Simulation summary

- monoclinic Mg2AgGaTe3Se (space group Cm), ordered Cm structure with 67% unlike-atom pairs: HSE06 hybrid DFT unit-cell parameter a 8.943 Å, cell parameter along the b axis 8.968 Å, c-axis lattice parameter 7.508 Å, ρ 4.681 g/cc, average nearest-neighbor distance ⟨dNN⟩ 2.584 Å
- monoclinic Dy2O3, hole carriers: r2SCAN with spin–orbit coupling highest power factor normalised by the relaxation time at room temperature 17 ×10¹⁰ W/(m K² s), highest power factor normalised by the relaxation time at 600 K 23 ×10¹⁰ W/(m K² s), highest power factor normalised by the relaxation time at 900 K 24 ×10¹⁰ W/(m K² s)
- monoclinic TmP5 (space group P2_1/m): HSE06 hybrid DFT intrinsic conductivity per unit relaxation time (σ/τ) at T = 600 K 0.0052 ×10¹⁸ per Ω m s, intrinsic conductivity per unit relaxation time (σ/τ) at T = 900 K 0.088 ×10¹⁸ per Ω m s
- (10-10) hexagonal BaAg2Al3 surface (space group P6/mmm): r2SCAN meta-GGA surface energy γ 0.75 J/m²
- rhombohedral ordered CsMg0.5Zn0.5F3 (space group R-3m): r2SCAN meta-GGA calculated band gap 6.11 eV
- tetragonal Ca2La2Co (space group P4/mmm): r2SCAN meta-GGA shear modulus μ 16.9 GPa, Young's modulus E 42.7 GPa, Poisson's coefficient ν 0.26, ρ 4.04 g/cc, inverse volume compressibility 29.8 GPa, elastic anisotropy (universal index) 0.12
- tetragonal CeMn2Si2C (space group P4/mmm): r2SCAN meta-GGA maximum local moment m_max 2.39 Bohr magnetons, μ_0M_s 0.00 T, magnitude of the spin polarization at the Fermi level 0.00 %, ferromagnetic stabilization energy relative to the lowest competing magnetic order -50 meV per magnetic atom
- monoclinic Al7BN8 (space group Cm), nitrogen vacancy (VN), 2a (0.42, 0, 0.67), allowed μi giving the lowest defect ΔHf: r2SCAN with HSE06 band edges formation energy ΔEf with the Fermi level at the center of the bandgap 1.08 eV
- (110) triclinic Pb7S2Se2Te3 surface (space group P-1), 8.5 Å thick: DFT (PBEsol) surface energy γ 0.38 J/m²
- Cu2OsSbO6 (space group R-3): r2SCAN+U formation energy from the elements -1.06 eV per atom
- Na2TeO3 (space group P321): r2SCAN meta-GGA hole effective mass mh* harmonically averaged over directions 4.531 m0
- rhombohedral Mo2O3 (space group R-3c): r2SCAN+rVV10 shear modulus μ 172 GPa, Young's modulus E 434 GPa
- rhombohedral CaPdF6 (space group R-3): r2SCAN shifted to the HSE06 gap lowest photon energy with direct absorption coefficient α_dir ≥ 1 μm⁻¹ 4.58 eV, calculated absorption onset relative to the band gap 0.07 eV, lowest photon energy with direct absorption coefficient α_dir ≥ 10 μm⁻¹ 4.78 eV, α_dir(589 nm) 0.00 per μm, theoretical maximum power conversion efficiency of a 0.5 μm thick solar cell from direct absorption 0.0 %
- FeCoGa (space group P-3m1): r2SCAN meta-GGA volume per atom 12.0 A^3/atom
- monoclinic Eu2HoTaO6 (space group P2_1/c), neutral oxygen vacancy (VO), Wyckoff position 4e at (0.17, 0.03, 0.26), O-rich limit: r2SCAN meta-GGA E_f (unrelaxed) 6.93 eV, change of net moment without the 4f moments of Ho 0.00 μB
- tetragonal Ca3ZnIn4N4 (space group I4mm): r2SCAN meta-GGA volume per atom 17.6 A^3/atom
- InAlN (In fraction 0.125)/AlGaN (Al fraction 0.1875) heterojunction, pseudomorphic on AlN(0001): HSE06 with spin–orbit coupling CBO (second layer relative to the first layer) -0.362 eV, calculated band gap Eg of the first layer 4.462 eV, calculated band gap Eg of the second layer 3.693 eV
- tetragonal IrAlCu6 (space group P4/mmm): DFT (PBEsol) electron-phonon resistivity at 300 K 7.6 μΩ·cm
- tetragonal CaRhSn (space group P4/nmm): r2SCAN meta-GGA DOS at EF with SOC 0.59 per eV per atom
- tetragonal BeAl2SiN4 (space group I-42m), nitrogen vacancy (VN): DD-RSH-CAM (0/−1) CTL above the VBM 5.30 eV, (0/−1) CTL below the CBM 0.36 eV
- tetragonal Ni6GaGe (space group P4/mmm): r2SCAN meta-GGA C11 306 GPa, C12 161 GPa, C13 160 GPa, C33 306 GPa, C44 125 GPa, C66 126 GPa
- a-Si0.69Y0.22Al0.09O1.85: r2SCAN meta-GGA (remark: a learned potential made the glass) static relative permittivity εr 6.993
- tetragonal Zr3Cd4 (space group I4/mmm): r2SCAN meta-GGA shear modulus μ 37 GPa, Young's modulus E 96 GPa
- tetragonal LaTeF (space group P4/nmm): SevenNet-l3i5 (machine-learned potential) VRH shear modulus G 26.37 GPa, isotropic Young's modulus in the Voigt–Reuss–Hill (VRH) scheme 69.85 GPa, C11 105.2 GPa, C12 64.43 GPa, C13 49.65 GPa, C33 75.62 GPa
- orthorhombic SiP (space group Cmc2_1), silicon vacancy (VSi), 4a (0, 0.2, 0.44), allowed μi giving the lowest defect ΔHf: r2SCAN+rVV10 with HSE06 band edges (remark: further charges may be stable) formation energy ΔEf with the Fermi level at the center of the bandgap 2.20 eV
- cubic Mg3NiSc4 (space group Im-3m): r2SCAN meta-GGA calculated band gap 0.00 eV
- orthorhombic RbNH2SO3 (space group Pbca): r2SCAN meta-GGA convex hull distance ΔE_hull 64 meV atom⁻¹, cohesive energy (E_coh) 3.95 eV per atom, ρ 2.88 g/cc
- rhombohedral Sc3MgIr4 (space group R-3m): r2SCAN meta-GGA DOS at EF with SOC 0.32 per eV per atom, SOC-corrected cohesive energy 5.85 eV per atom
- wolframite-type ScTaO4 (space group P2/c), magnesium replacing scandium (MgSc): DD-RSH-CAM emission linewidth at room temperature for electron capture by the 0 charge state 0.81 eV
- rhombohedral Mg2ScTi3S8 (space group R-3m): N12 mean density of states in a window of roughly ±0.4 eV centred on EF 0.755 states/eV per atom
- monoclinic ZnH2Se2O8 (space group P2_1/c): r2SCAN meta-GGA calculated min. direct gap 3.79 eV
- orthorhombic Th2S5 (space group Pbcn): r2SCAN meta-GGA C44 43.2 GPa, C55 71.1 GPa, C66 43.7 GPa